DFT (r2SCAN) gives TiTaMn2Rh2Al2 (P-4m2, no. 115) an enthalpy of formation of -0.6 eV/atom.